Computed values

r2SCAN gives BaFeRhP2 [I-4m2, tetragonal] (ε = +1% along [001], all other strain components zero) a softest optical mode frequency at q = 0 (negative if unstable) of 83.04 cm^-1.
MACE-MPA-0 (machine-learned potential) predicts that HfRhCo4 [F-43m, cubic] (in the unit cell of NbRhCo4) has a softest optical mode frequency at q = 0 (negative if unstable) of 108.2 cm^-1.
PBEsol predicts that HfPt4 [I4/m, tetragonal] (in the unit cell of VPt4) has a softest optical mode frequency at q = 0 (negative if unstable) of 125.6 cm^-1.
PET-MAD-S 1.6 (machine-learned potential) gives ZrSi2-type hafnium digermanide (+1.5% biaxial strain parallel to (001), zero out-of-plane strain) a softest optical mode frequency at q = 0 (negative if unstable) of 67.39 cm^-1.
r2SCAN predicts that Sc2SiGe [Amm2] (+3.38% shear strain between [010] and [001]) has a softest optical mode frequency at q = 0 (negative if unstable) of 151.8 cm^-1.
rVV10 gives Cu2TeBr6 [R-3, rhombohedral] (ε = +2.4% along [1-100], all other strain components zero) a softest optical mode frequency at q = 0 (negative if unstable) of 41.11 cm^-1.
r2SCAN predicts that GaB2As3 [I-4m2] has a softest optical mode frequency at q = 0 (negative if unstable) of 103.5 cm^-1, a Tr(κ_L)/3 at room temperature of 64.26 W/(m·K), a lattice thermal conductivity perpendicular to the c axis at room temperature of 76.76 W/(m·K) and a mean κ_lat of the monoisotopic crystal at room temperature of 67.49 W/(m·K).
SG4 predicts that Sr2STe [P4/mmm, tetragonal] has a softest optical mode frequency at q = 0 (negative if unstable) of 52.16 cm^-1.
PET-OMAD-S+D3(BJ) (machine-learned potential) predicts that Cs2SiClBr5 [I4mm, tetragonal] has a softest optical mode frequency at q = 0 (negative if unstable) of 48.72 cm^-1.
PBEsol predicts that gamma-TiCu [P4/nmm] (+1.5% shear strain between [100] and [001]) has a softest optical mode frequency at q = 0 (negative if unstable) of 181.0 cm^-1.
HSE06+D3(BJ) predicts that Ba2AsPS6 [R3, rhombohedral] has a softest optical mode frequency at q = 0 (negative if unstable) of -70.20 cm^-1.
PBEsol gives TaRh2B4 [Immm, orthorhombic] a softest optical mode frequency at q = 0 (negative if unstable) of 116.4 cm^-1.
MACE-MPA-0 (machine-learned potential) predicts that Rh2Pt [Immm, orthorhombic] has a softest optical mode frequency at q = 0 (negative if unstable) of 116.4 cm^-1.
HSE06 predicts that NiAg5 [Cmmm, orthorhombic] (ε_biax = +1.5% in the (001) plane) has a softest optical mode frequency at q = 0 (negative if unstable) of 82.61 cm^-1.
PBEsol gives CsF2 [I4/mmm, tetragonal] (shear strain of +3.6% between the [110] and [001] directions) a softest optical mode frequency at q = 0 (negative if unstable) of 109.1 cm^-1.
SG4 predicts that MgLa2Al [Fm-3m, cubic] has a softest optical mode frequency at q = 0 (negative if unstable) of 125.3 cm^-1.